At the HSE06 + SOC level, holes in AgHfVO$_5$ (space group C2/c, no. 15) (remark: The holes are so heavy that they may hop rather than move in bands, which the calculation assumes) shows a Seebeck coefficient at 600 K (doping 1e+18 per cm³) of 798 μV/K, a Seebeck coefficient at 600 K (doping 1e+19 per cm³) of 600 μV/K, a Seebeck coefficient at 600 K (doping 1e+20 per cm³) of 401 μV/K and a Seebeck coefficient at 600 K (doping 1e+21 per cm³) of 200 μV/K. At the r2SCAN + SOC level, electrons in PtN2S2 (space group C2/m) shows a Seebeck coefficient at 600 K (doping 1e+18 per cm³) of -796 μV/K, a Seebeck coefficient at 600 K (doping 1e+19 per cm³) of -598 μV/K, a Seebeck coefficient at 600 K (doping 1e+20 per cm³) of -399 μV/K and a Seebeck coefficient at 600 K (doping 1e+21 per cm³) of -202 μV/K. According to r2SCAN + SOC, holes in AgTaS3 (space group Cmcm) (remark: The undoped crystal's own electrons and holes change the coefficient by 10 μV/K or more up to 10¹⁹ per cm³ at 300 K, up to 10²⁰ at 600 K and up to 10²⁰ at 900 K, and the second set's often at heavier doping and lower temperature too. Those values hang on the gap, and on giving electrons and holes the same relaxation time. r2SCAN usually makes a gap too narrow. HSE06 gives these bands a gap of 0.41 eV) has a Seebeck coefficient at 600 K (doping 1e+18 per cm³) of 32 μV/K, a Seebeck coefficient at 600 K (doping 1e+19 per cm³) of 64 μV/K, a Seebeck coefficient at 600 K (doping 1e+20 per cm³) of 126 μV/K and a Seebeck coefficient at 600 K (doping 1e+21 per cm³) of 49 μV/K. At the HSE06 level, holes in TbAgSe$_2$ (space group I4$_1$md, no. 109) shows a Seebeck coefficient at 600 K (doping 1e+18 per cm³) of 628 μV/K, a Seebeck coefficient at 600 K (doping 1e+19 per cm³) of 429 μV/K, a Seebeck coefficient at 600 K (doping 1e+20 per cm³) of 234 μV/K and a Seebeck coefficient at 600 K (doping 1e+21 per cm³) of 61 μV/K. According to r2SCAN + SOC, electrons in SrHfGeO5 (space group C2/c) has a Seebeck coefficient at 600 K (doping 1e+18 per cm³) of -483 μV/K, a Seebeck coefficient at 600 K (doping 1e+19 per cm³) of -288 μV/K and a Seebeck coefficient at 600 K (doping 1e+20 per cm³) of -117 μV/K. At the r2SCAN + SOC level, electron transport in K$_4$GeO$_4$ (space group P$\bar{1}$, no. 2) shows a Seebeck coefficient at 600 K (doping 1e+18 per cm³) of -485 μV/K, a Seebeck coefficient at 600 K (doping 1e+19 per cm³) of -289 μV/K and a Seebeck coefficient at 600 K (doping 1e+20 per cm³) of -118 μV/K. According to HSE06 + SOC, electron transport in CsNa$_3$Li$_{12}$Ge$_4$O$_{16}$ (space group I4/m, no. 87) has a Seebeck coefficient at 600 K (doping 1e+18 per cm³) of -492 μV/K, a Seebeck coefficient at 600 K (doping 1e+19 per cm³) of -297 μV/K and a Seebeck coefficient at 600 K (doping 1e+20 per cm³) of -123 μV/K. According to HSE06 + SOC, holes in Sr2InTaO6 (space group C2/m) has a Seebeck coefficient at 600 K (doping 1e+18 per cm³) of 826 μV/K, a Seebeck coefficient at 600 K (doping 1e+19 per cm³) of 628 μV/K, a Seebeck coefficient at 600 K (doping 1e+20 per cm³) of 430 μV/K and a Seebeck coefficient at 600 K (doping 1e+21 per cm³) of 236 μV/K. At the HSE06 + SOC level, electron transport in Ba$_3$In$_2$O$_5$F$_2$ (space group I4/mmm, no. 139) shows a Seebeck coefficient at 600 K (doping 1e+18 per cm³) of -471 μV/K, a Seebeck coefficient at 600 K (doping 1e+19 per cm³) of -277 μV/K and a Seebeck coefficient at 600 K (doping 1e+20 per cm³) of -108 μV/K. At the r2SCAN + SOC level, electrons in CrO3 (space group Ama2) (remark: The electrons are so heavy that they may hop rather than move in bands, which the calculation assumes) shows a Seebeck coefficient at 600 K (doping 1e+18 per cm³) of -853 μV/K, a Seebeck coefficient at 600 K (doping 1e+19 per cm³) of -655 μV/K, a Seebeck coefficient at 600 K (doping 1e+20 per cm³) of -456 μV/K and a Seebeck coefficient at 600 K (doping 1e+21 per cm³) of -257 μV/K. At the HSE06 + SOC level, holes in Ba$_2$SrCa$_3$Te$_6$ (space group C2/m, no. 12) shows a Seebeck coefficient at 600 K (doping 1e+18 per cm³) of 545 μV/K, a Seebeck coefficient at 600 K (doping 1e+19 per cm³) of 349 μV/K, a Seebeck coefficient at 600 K (doping 1e+20 per cm³) of 169 μV/K and a Seebeck coefficient at 600 K (doping 1e+21 per cm³) of 47 μV/K. At the r2SCAN + SOC level, holes in Al2SbAs (space group P-4m2) (remark: The undoped crystal's own electrons and holes change the coefficient by 10 μV/K or more up to 10¹⁸ per cm³ at 900 K, and the second set's often at heavier doping and lower temperature too. Those values hang on the gap, and on giving electrons and holes the same relaxation time. r2SCAN usually makes a gap too narrow. HSE06 gives these bands a gap of 1.14 eV) shows a Seebeck coefficient at 600 K (doping 1e+18 per cm³) of 534 μV/K, a Seebeck coefficient at 600 K (doping 1e+19 per cm³) of 343 μV/K, a Seebeck coefficient at 600 K (doping 1e+20 per cm³) of 184 μV/K and a Seebeck coefficient at 600 K (doping 1e+21 per cm³) of 77 μV/K. According to HSE06 + SOC, hole transport in AuBa2N (space group #166) has a Seebeck coefficient at 600 K (doping 1e+18 per cm³) of 715 μV/K, a Seebeck coefficient at 600 K (doping 1e+19 per cm³) of 518 μV/K, a Seebeck coefficient at 600 K (doping 1e+20 per cm³) of 323 μV/K and a Seebeck coefficient at 600 K (doping 1e+21 per cm³) of 142 μV/K. According to r2SCAN + SOC, electron transport in Hf$_3$N$_4$ (space group C2/m, no. 12) has a Seebeck coefficient at 600 K (doping 1e+18 per cm³) of -588 μV/K, a Seebeck coefficient at 600 K (doping 1e+19 per cm³) of -390 μV/K, a Seebeck coefficient at 600 K (doping 1e+20 per cm³) of -198 μV/K and a Seebeck coefficient at 600 K (doping 1e+21 per cm³) of -55 μV/K. At the HSE06 level, holes in DyMoB$_4$ (space group Pbam, no. 55) shows a Seebeck coefficient at 600 K (doping 1e+18 per cm³) of 184 μV/K, a Seebeck coefficient at 600 K (doping 1e+19 per cm³) of 415 μV/K, a Seebeck coefficient at 600 K (doping 1e+20 per cm³) of 237 μV/K and a Seebeck coefficient at 600 K (doping 1e+21 per cm³) of 65 μV/K. At the r2SCAN + SOC level, holes in NaEr(PO$_4$)F (space group C2/m, no. 12) (remark: The holes are so heavy that they may hop rather than move in bands, which the calculation assumes) shows a Seebeck coefficient at 600 K (doping 1e+18 per cm³) of 857 μV/K, a Seebeck coefficient at 600 K (doping 1e+19 per cm³) of 658 μV/K, a Seebeck coefficient at 600 K (doping 1e+20 per cm³) of 460 μV/K and a Seebeck coefficient at 600 K (doping 1e+21 per cm³) of 263 μV/K. At the r2SCAN + SOC level, electron transport in MgHgS$_2$ (space group P$\bar{4}$m2, no. 115) shows a Seebeck coefficient at 600 K (doping 1e+18 per cm³) of -373 μV/K, a Seebeck coefficient at 600 K (doping 1e+19 per cm³) of -187 μV/K and a Seebeck coefficient at 600 K (doping 1e+20 per cm³) of -61 μV/K. At the r2SCAN + SOC level, holes in vacancy-ordered double perovskite Rb$_2$PdBr$_6$ (remark: The undoped crystal's own electrons and holes change the coefficient by 10 μV/K or more up to 10¹⁹ per cm³ at 600 K and up to 10²⁰ at 900 K, and the second set's often at heavier doping and lower temperature too. Those values, of which some even have their sign reversed, hang on the gap, and on giving electrons and holes the same relaxation time. r2SCAN usually makes a gap too narrow. HSE06 gives these bands a gap of 1.22 eV) shows a Seebeck coefficient at 600 K (doping 1e+18 per cm³) of -18 μV/K, a Seebeck coefficient at 600 K (doping 1e+19 per cm³) of 499 μV/K, a Seebeck coefficient at 600 K (doping 1e+20 per cm³) of 343 μV/K and a Seebeck coefficient at 600 K (doping 1e+21 per cm³) of 156 μV/K. According to r2SCAN + SOC, holes in monoclinic BaBiO$_3$ (space group C2/m, no. 12) (remark: The undoped crystal's own electrons and holes change the coefficient by 10 μV/K or more up to 10¹⁸ per cm³ at 300 K, up to 10²⁰ at 600 K and up to 10²⁰ at 900 K, and the second set's often at heavier doping and lower temperature too. Those values, of which some even have their sign reversed, hang on the gap, and on giving electrons and holes the same relaxation time. r2SCAN usually makes a gap too narrow. HSE06 gives these bands a gap of 0.59 eV) has a Seebeck coefficient at 600 K (doping 1e+18 per cm³) of -50 μV/K, a Seebeck coefficient at 600 K (doping 1e+19 per cm³) of 100 μV/K, a Seebeck coefficient at 600 K (doping 1e+20 per cm³) of 287 μV/K and a Seebeck coefficient at 600 K (doping 1e+21 per cm³) of 108 μV/K. At the r2SCAN + SOC level, holes in MgHg2CdTe4 (space group I-42m) (remark: The undoped crystal's own electrons and holes change the coefficient by 10 μV/K or more up to 10¹⁸ per cm³ at 600 K and up to 10¹⁹ at 900 K, and the second set's often at heavier doping and lower temperature too. Those values, of which some even have their sign reversed, hang on the gap, and on giving electrons and holes the same relaxation time. r2SCAN usually makes a gap too narrow. HSE06 gives these bands a gap of 0.85 eV) shows a Seebeck coefficient at 600 K (doping 1e+18 per cm³) of 532 μV/K, a Seebeck coefficient at 600 K (doping 1e+19 per cm³) of 369 μV/K, a Seebeck coefficient at 600 K (doping 1e+20 per cm³) of 185 μV/K and a Seebeck coefficient at 600 K (doping 1e+21 per cm³) of 65 μV/K. According to HSE06, electron transport in Sr$_3$WO$_6$ (space group Cc, no. 9) has a Seebeck coefficient at 600 K (doping 1e+18 per cm³) of -687 μV/K, a Seebeck coefficient at 600 K (doping 1e+19 per cm³) of -488 μV/K, a Seebeck coefficient at 600 K (doping 1e+20 per cm³) of -292 μV/K and a Seebeck coefficient at 600 K (doping 1e+21 per cm³) of -99 μV/K. At the HSE06 + SOC level, holes in Ba3TiS5 (space group I4/mcm) shows a Seebeck coefficient at 600 K (doping 1e+18 per cm³) of 595 μV/K, a Seebeck coefficient at 600 K (doping 1e+19 per cm³) of 399 μV/K, a Seebeck coefficient at 600 K (doping 1e+20 per cm³) of 221 μV/K and a Seebeck coefficient at 600 K (doping 1e+21 per cm³) of 96 μV/K. At the HSE06 + SOC level, holes in α-Sn (space group Fd$\bar{3}$m, no. 227) shows a Seebeck coefficient at 600 K (doping 1e+18 per cm³) of -126 μV/K, a Seebeck coefficient at 600 K (doping 1e+19 per cm³) of -36 μV/K and a Seebeck coefficient at 600 K (doping 1e+20 per cm³) of 106 μV/K. According to HSE06 + SOC, electrons in BaSr2CaSb2O (space group I4mm) has a Seebeck coefficient at 600 K (doping 1e+18 per cm³) of -436 μV/K, a Seebeck coefficient at 600 K (doping 1e+19 per cm³) of -244 μV/K and a Seebeck coefficient at 600 K (doping 1e+20 per cm³) of -92 μV/K. According to HSE06 + SOC, electron transport in TlAs$_2$O$_6$ (space group P$\bar{3}$1m, no. 162) has a Seebeck coefficient at 600 K (doping 1e+18 per cm³) of -430 μV/K, a Seebeck coefficient at 600 K (doping 1e+19 per cm³) of -238 μV/K and a Seebeck coefficient at 600 K (doping 1e+20 per cm³) of -85 μV/K. According to r2SCAN + SOC, holes in Y4N2SeS2 (space group C2/m) has a Seebeck coefficient at 600 K (doping 1e+18 per cm³) of 592 μV/K, a Seebeck coefficient at 600 K (doping 1e+19 per cm³) of 394 μV/K, a Seebeck coefficient at 600 K (doping 1e+20 per cm³) of 206 μV/K and a Seebeck coefficient at 600 K (doping 1e+21 per cm³) of 58 μV/K. According to HSE06, electron transport in Li$_3$PrBi$_2$ (space group P$\bar{3}$m1, no. 164) has a Seebeck coefficient at 600 K (doping 1e+18 per cm³) of -8 μV/K, a Seebeck coefficient at 600 K (doping 1e+19 per cm³) of -29 μV/K, a Seebeck coefficient at 600 K (doping 1e+20 per cm³) of -129 μV/K and a Seebeck coefficient at 600 K (doping 1e+21 per cm³) of -80 μV/K. At the HSE06 + SOC level, electron transport in half-Heusler TaPtGa shows a Seebeck coefficient at 600 K (doping 1e+18 per cm³) of -551 μV/K, a Seebeck coefficient at 600 K (doping 1e+19 per cm³) of -355 μV/K, a Seebeck coefficient at 600 K (doping 1e+20 per cm³) of -175 μV/K and a Seebeck coefficient at 600 K (doping 1e+21 per cm³) of -83 μV/K. According to r2SCAN + SOC, holes in CaS$_2$O$_7$ (space group P$\bar{1}$, no. 2) (remark: The holes are so heavy that they may hop rather than move in bands, which the calculation assumes) has a Seebeck coefficient at 600 K (doping 1e+18 per cm³) of 814 μV/K, a Seebeck coefficient at 600 K (doping 1e+19 per cm³) of 616 μV/K, a Seebeck coefficient at 600 K (doping 1e+20 per cm³) of 418 μV/K and a Seebeck coefficient at 600 K (doping 1e+21 per cm³) of 220 μV/K. At the HSE06 + SOC level, electron transport in Mg$_2$CdZn$_2$S$_5$ (space group I$\bar{4}$m2, no. 119) shows a Seebeck coefficient at 600 K (doping 1e+18 per cm³) of -395 μV/K, a Seebeck coefficient at 600 K (doping 1e+19 per cm³) of -206 μV/K and a Seebeck coefficient at 600 K (doping 1e+20 per cm³) of -66 μV/K. At the HSE06 + SOC level, holes in La3Si6N11 (space group P4bm) shows a Seebeck coefficient at 600 K (doping 1e+18 per cm³) of 628 μV/K, a Seebeck coefficient at 600 K (doping 1e+19 per cm³) of 431 μV/K, a Seebeck coefficient at 600 K (doping 1e+20 per cm³) of 237 μV/K and a Seebeck coefficient at 600 K (doping 1e+21 per cm³) of 72 μV/K. At the r2SCAN + SOC level, electron transport in Cs$_2$PdF$_6$ (space group Fm$\bar{3}$m, no. 225) (remark: The electrons are so heavy that they may hop rather than move in bands, which the calculation assumes) shows a Seebeck coefficient at 600 K (doping 1e+18 per cm³) of -798 μV/K, a Seebeck coefficient at 600 K (doping 1e+19 per cm³) of -599 μV/K, a Seebeck coefficient at 600 K (doping 1e+20 per cm³) of -401 μV/K and a Seebeck coefficient at 600 K (doping 1e+21 per cm³) of -202 μV/K.